DFT results

compound & symmetry & method & remark & result \\
\hline
PbS & Pnma & r2SCAN with spin–orbit coupling & The undoped crystal's own electrons and holes change the coefficient by 10 μV/K or more up to 10¹⁸ per cm³ at 900 K, and the second set's often at heavier doping and lower temperature too. Those values hang on the gap, and on giving electrons and holes the same relaxation time. r2SCAN usually makes a gap too narrow. HSE06 gives these bands a gap of 1.31 eV & Seebeck coefficient at zero doping and T = 600 K -66 uV/K; Seebeck coefficient at zero doping and T = 900 K -118 uV/K \\
Sr2Zn2Sb2O & P6_3/mmc & r2SCAN with spin–orbit coupling & The undoped crystal's own electrons and holes change the coefficient by 10 μV/K or more up to 10¹⁸ per cm³ at 900 K, and the second set's often at heavier doping and lower temperature too. Those values hang on the gap, and on giving electrons and holes the same relaxation time. r2SCAN usually makes a gap too narrow. HSE06 gives these bands a gap of 0.94 eV & Seebeck coefficient at zero doping and T = 600 K -12 uV/K; Seebeck coefficient at zero doping and T = 900 K -67 uV/K \\
Ba3Sb2P & P-62m & r2SCAN with spin–orbit coupling & The undoped crystal's own electrons and holes change the coefficient by 10 μV/K or more up to 10¹⁹ per cm³ at 600 K and up to 10²⁰ at 900 K, and the second set's often at heavier doping and lower temperature too. Those values, of which some even have their sign reversed, hang on the gap, and on giving electrons and holes the same relaxation time. r2SCAN usually makes a gap too narrow. HSE06 gives these bands a gap of 0.62 eV & Seebeck coefficient at zero doping and T = 300 K -439 uV/K; Seebeck coefficient at zero doping and T = 600 K -313 uV/K; Seebeck coefficient at zero doping and T = 900 K -280 uV/K \\
CuGaTeSe & R3m & r2SCAN with spin–orbit coupling & The undoped crystal's own electrons and holes change the coefficient by 10 μV/K or more up to 10²⁰ per cm³ at 300 K, up to 10²¹ at 600 K and up to 10²¹ at 900 K, and the second set's often at heavier doping and lower temperature too. Those values, of which some even have their sign reversed, hang on the overlap, and on giving electrons and holes the same relaxation time. r2SCAN can close a real gap. HSE06 gives these bands no gap & thermopower S (undoped, a direction, 300 K) -31 uV/K; thermopower S (undoped, a direction, 600 K) -46 uV/K; thermopower S (undoped, a direction, 900 K) -46 uV/K; undoped c-axis Seebeck coefficient at room temperature -77 uV/K; undoped c-axis Seebeck coefficient at 600 K -110 uV/K; undoped c-axis Seebeck coefficient at 900 K -122 uV/K \\
SbTeSe & C2/m & r2SCAN with spin–orbit coupling & The undoped crystal's own electrons and holes change the coefficient by 10 μV/K or more up to 10¹⁹ per cm³ at 300 K, up to 10²⁰ at 600 K and up to 10²⁰ at 900 K, and the second set's often at heavier doping and lower temperature too. Those values, of which some even have their sign reversed, hang on the overlap, and on giving electrons and holes the same relaxation time. r2SCAN can close a real gap. HSE06 gives these bands a gap of 0.21 eV & undoped Seebeck coefficient along the third-best conducting direction at room temperature 114 uV/K; undoped Seebeck coefficient along the third-best conducting direction at 600 K 182 uV/K; undoped Seebeck coefficient along the third-best conducting direction at 900 K 147 uV/K \\
Ta3Ga2 & P4/mbm & r2SCAN with spin–orbit coupling & The undoped crystal's own electrons and holes change the coefficient by 10 μV/K or more up to 10²¹ per cm³ at 300 K, up to 10²¹ at 600 K and up to 10²¹ at 900 K, and the second set's often at heavier doping and lower temperature too. Those values hang on the overlap, and on giving electrons and holes the same relaxation time. HSE06 gives these bands no gap & Seebeck coefficient at zero doping and T = 300 K 8 uV/K; Seebeck coefficient at zero doping and T = 600 K 17 uV/K; Seebeck coefficient at zero doping and T = 900 K 24 uV/K \\
Ag2GaAlTe4 & I-4 & r2SCAN with spin–orbit coupling & - & thermopower S (undoped, a direction, 600 K) -519 uV/K; thermopower S (undoped, a direction, 900 K) -292 uV/K; undoped c-axis Seebeck coefficient at 600 K -438 uV/K; undoped c-axis Seebeck coefficient at 900 K -222 uV/K \\
K2CdPb & Cmcm & r2SCAN with spin–orbit coupling & The undoped crystal's own electrons and holes change the coefficient by 10 μV/K or more up to 10¹⁸ per cm³ at 300 K, up to 10²⁰ at 600 K and up to 10²⁰ at 900 K, and the second set's often at heavier doping and lower temperature too. Those values, of which some even have their sign reversed, hang on the gap, and on giving electrons and holes the same relaxation time. r2SCAN usually makes a gap too narrow. HSE06 gives these bands a gap of 0.36 eV & Seebeck coefficient at zero doping and T = 300 K -53 uV/K; Seebeck coefficient at zero doping and T = 600 K -87 uV/K; Seebeck coefficient at zero doping and T = 900 K -96 uV/K \\
3R-WSe2 & R3m & HSE06 with spin–orbit coupling & - & Seebeck coefficient at zero doping and T = 900 K -113 uV/K \\
Bi2Te3 & Fmm2 & r2SCAN with spin–orbit coupling & The undoped crystal's own electrons and holes change the coefficient by 10 μV/K or more up to 10¹⁹ per cm³ at 300 K, up to 10²⁰ at 600 K and up to 10²⁰ at 900 K, and the second set's often at heavier doping and lower temperature too. Those values, of which some even have their sign reversed, hang on the gap, and on giving electrons and holes the same relaxation time. r2SCAN usually makes a gap too narrow. HSE06 gives these bands a gap of 0.17 eV & thermopower S (undoped, a direction, 300 K) -131 uV/K; thermopower S (undoped, a direction, 600 K) -87 uV/K; thermopower S (undoped, a direction, 900 K) -70 uV/K; b-axis Seebeck coefficient αb (undoped, T = 300 K) 439 uV/K; b-axis Seebeck coefficient αb (undoped, T = 600 K) 334 uV/K; b-axis Seebeck coefficient αb (undoped, T = 900 K) 242 uV/K \\
YWC2 & Pnma & HSE06 with spin–orbit coupling & - & b-axis Seebeck coefficient αb (undoped, T = 300 K) 5 uV/K; b-axis Seebeck coefficient αb (undoped, T = 600 K) 9 uV/K; b-axis Seebeck coefficient αb (undoped, T = 900 K) 10 uV/K \\
BaRh2Ge2 & I4/mmm & HSE06 with spin–orbit coupling & - & Seebeck coefficient at zero doping and T = 300 K 1 uV/K; Seebeck coefficient at zero doping and T = 600 K 2 uV/K; Seebeck coefficient at zero doping and T = 900 K 1 uV/K \\
Be2Si2As3P & C2 & HSE06 with spin–orbit coupling & - & Seebeck coefficient at zero doping and T = 900 K -16 uV/K \\
Ca2GaGeN & P21/m & HSE06 with spin–orbit coupling & - & undoped thermopower at room temperature with ∇T along the direction of best electrical conduction 527 uV/K; undoped thermopower at 600 K with ∇T along the direction of best electrical conduction 302 uV/K; undoped thermopower at 900 K with ∇T along the direction of best electrical conduction 232 uV/K; zero-doping Seebeck coefficient at room temperature in the second most conductive principal direction -379 uV/K; zero-doping Seebeck coefficient at 600 K in the second most conductive principal direction -239 uV/K; zero-doping Seebeck coefficient at 900 K in the second most conductive principal direction -182 uV/K \\
NbIrSi & Pnma & HSE06 with spin–orbit coupling & - & undoped c-axis Seebeck coefficient at room temperature 8 uV/K; undoped c-axis Seebeck coefficient at 600 K 11 uV/K; undoped c-axis Seebeck coefficient at 900 K 13 uV/K \\
Ag2CdSiSe3S & Cm & r2SCAN with spin–orbit coupling & The undoped crystal's own electrons and holes change the coefficient by 10 μV/K or more up to 10¹⁸ per cm³ at 900 K, and the second set's often at heavier doping and lower temperature too. Those values hang on the gap, and on giving electrons and holes the same relaxation time. r2SCAN usually makes a gap too narrow. HSE06 gives these bands a gap of 1.51 eV & undoped thermopower at 600 K with ∇T along the direction of best electrical conduction -390 uV/K; undoped thermopower at 900 K with ∇T along the direction of best electrical conduction -279 uV/K; zero-doping Seebeck coefficient at 600 K in the second most conductive principal direction -581 uV/K; zero-doping Seebeck coefficient at 900 K in the second most conductive principal direction -408 uV/K; undoped Seebeck coefficient along the third-best conducting direction at 600 K -766 uV/K; undoped Seebeck coefficient along the third-best conducting direction at 900 K -504 uV/K \\
BaPd2P4 & I4/mmm & HSE06 with spin–orbit coupling & - & thermopower S (undoped, a direction, 300 K) 28 uV/K; thermopower S (undoped, a direction, 600 K) 44 uV/K; thermopower S (undoped, a direction, 900 K) 43 uV/K; undoped c-axis Seebeck coefficient at room temperature 13 uV/K; undoped c-axis Seebeck coefficient at 600 K 19 uV/K; undoped c-axis Seebeck coefficient at 900 K 18 uV/K \\
Ba2SrGa2As4 & C2/m & r2SCAN with spin–orbit coupling & The undoped crystal's own electrons and holes change the coefficient by 10 μV/K or more up to 10¹⁹ per cm³ at 300 K, up to 10²⁰ at 600 K and up to 10²⁰ at 900 K, and the second set's often at heavier doping and lower temperature too. Those values, of which some even have their sign reversed, hang on the gap, and on giving electrons and holes the same relaxation time. r2SCAN usually makes a gap too narrow. HSE06 gives these bands a gap of 0.44 eV & Seebeck coefficient at zero doping and T = 300 K -148 uV/K; Seebeck coefficient at zero doping and T = 600 K -90 uV/K; Seebeck coefficient at zero doping and T = 900 K -76 uV/K \\
HgCdTe2 & I-42d & r2SCAN with spin–orbit coupling & The undoped crystal's own electrons and holes change the coefficient by 10 μV/K or more up to 10¹⁸ per cm³ at 300 K, up to 10¹⁹ at 600 K and up to 10¹⁹ at 900 K, and the second set's often at heavier doping and lower temperature too. Those values, of which some even have their sign reversed, hang on the gap, and on giving electrons and holes the same relaxation time. r2SCAN usually makes a gap too narrow. HSE06 gives these bands a gap of 0.48 eV & Seebeck coefficient at zero doping and T = 300 K -168 uV/K; Seebeck coefficient at zero doping and T = 600 K -107 uV/K; Seebeck coefficient at zero doping and T = 900 K -87 uV/K \\
tetragonal Ru2Si3 & P-4c2 & HSE06 with spin–orbit coupling & - & Seebeck coefficient at zero doping and T = 600 K 430 uV/K; Seebeck coefficient at zero doping and T = 900 K 272 uV/K \\
GeSe2 & Ibam & HSE06 with spin–orbit coupling & - & thermopower S (undoped, a direction, 900 K) -334 uV/K; b-axis Seebeck coefficient αb (undoped, T = 900 K) -581 uV/K; undoped c-axis Seebeck coefficient at 900 K -517 uV/K \\
Sr5Sn3 & I4/mcm & HSE06 with spin–orbit coupling & - & Seebeck coefficient at zero doping and T = 300 K -7 uV/K; Seebeck coefficient at zero doping and T = 600 K -46 uV/K; Seebeck coefficient at zero doping and T = 900 K -69 uV/K \\
Tl4O3 & P2_1/m & r2SCAN with spin–orbit coupling & The undoped crystal's own electrons and holes change the coefficient by 10 μV/K or more up to 10¹⁸ per cm³ at 900 K, and the second set's often at heavier doping and lower temperature too. Those values hang on the gap, and on giving electrons and holes the same relaxation time. r2SCAN usually makes a gap too narrow. HSE06 gives these bands a gap of 1.19 eV & undoped thermopower at 600 K with ∇T along the direction of best electrical conduction -501 uV/K; undoped thermopower at 900 K with ∇T along the direction of best electrical conduction -375 uV/K; zero-doping Seebeck coefficient at 600 K in the second most conductive principal direction -422 uV/K; zero-doping Seebeck coefficient at 900 K in the second most conductive principal direction -357 uV/K; undoped Seebeck coefficient along the third-best conducting direction at 600 K -368 uV/K; undoped Seebeck coefficient along the third-best conducting direction at 900 K -329 uV/K \\
Mg2SnSiAs4 & I-4 & HSE06 with spin–orbit coupling & - & thermopower S (undoped, a direction, 900 K) -483 uV/K; undoped c-axis Seebeck coefficient at 900 K -275 uV/K \\
La3SnO6 & Cmc21 & r2SCAN with spin–orbit coupling & The undoped crystal's own electrons and holes change the coefficient by 10 μV/K or more up to 10²⁰ per cm³ at 300 K, up to 10²⁰ at 600 K and up to 10²¹ at 900 K, and the second set's often at heavier doping and lower temperature too. Those values, of which some even have their sign reversed, hang on the overlap, and on giving electrons and holes the same relaxation time. r2SCAN can close a real gap. HSE06 gives these bands no gap & undoped c-axis Seebeck coefficient at room temperature 0 uV/K; undoped c-axis Seebeck coefficient at 600 K 1 uV/K; undoped c-axis Seebeck coefficient at 900 K 1 uV/K \\
PbSn3Te4 & Cmmm & HSE06 with spin–orbit coupling & - & Seebeck coefficient at zero doping and T = 300 K 32 uV/K; Seebeck coefficient at zero doping and T = 600 K 41 uV/K; Seebeck coefficient at zero doping and T = 900 K 61 uV/K \\
NdRh3C & Pm-3m & HSE06 & - & Seebeck coefficient at zero doping and T = 300 K -5 uV/K; Seebeck coefficient at zero doping and T = 600 K -8 uV/K; Seebeck coefficient at zero doping and T = 900 K -9 uV/K \\
Cu2MgO4 & I4_1/a & r2SCAN with spin–orbit coupling & The undoped crystal's own electrons and holes change the coefficient by 10 μV/K or more up to 10¹⁸ per cm³ at 600 K and up to 10¹⁹ at 900 K, and the second set's often at heavier doping and lower temperature too. Those values, of which some even have their sign reversed, hang on the gap, and on giving electrons and holes the same relaxation time. r2SCAN usually makes a gap too narrow; The holes are so heavy that they may hop rather than move in bands, which the calculation assumes & thermopower S (undoped, a direction, 600 K) -527 uV/K; thermopower S (undoped, a direction, 900 K) -388 uV/K; undoped c-axis Seebeck coefficient at 600 K -298 uV/K; undoped c-axis Seebeck coefficient at 900 K -334 uV/K \\
GaAl4Sb5 & Imm2 & r2SCAN with spin–orbit coupling & The undoped crystal's own electrons and holes change the coefficient by 10 μV/K or more up to 10¹⁸ per cm³ at 900 K, and the second set's often at heavier doping and lower temperature too. Those values hang on the gap, and on giving electrons and holes the same relaxation time. r2SCAN usually makes a gap too narrow. HSE06 gives these bands a gap of 1.38 eV & Seebeck coefficient at zero doping and T = 600 K -180 uV/K; Seebeck coefficient at zero doping and T = 900 K -121 uV/K \\
Au2P3 & C2/m & r2SCAN with spin–orbit coupling & The undoped crystal's own electrons and holes change the coefficient by 10 μV/K or more up to 10²⁰ per cm³ at 300 K, up to 10²⁰ at 600 K and up to 10²⁰ at 900 K, and the second set's often at heavier doping and lower temperature too. Those values hang on the overlap, and on giving electrons and holes the same relaxation time. r2SCAN can close a real gap. HSE06 gives these bands no gap & Seebeck coefficient at zero doping and T = 300 K 8 uV/K; Seebeck coefficient at zero doping and T = 600 K 12 uV/K; Seebeck coefficient at zero doping and T = 900 K 9 uV/K \\
TiGeO4 & P2_1/c & r2SCAN with spin–orbit coupling & - & undoped thermopower at 900 K with ∇T along the direction of best electrical conduction -507 uV/K \\
CaZn2Sb2 & P-3m1 & HSE06 with spin–orbit coupling & - & thermopower S (undoped, a direction, 300 K) -230 uV/K; thermopower S (undoped, a direction, 600 K) -189 uV/K; thermopower S (undoped, a direction, 900 K) -167 uV/K; undoped c-axis Seebeck coefficient at room temperature 405 uV/K; undoped c-axis Seebeck coefficient at 600 K 257 uV/K; undoped c-axis Seebeck coefficient at 900 K 194 uV/K \\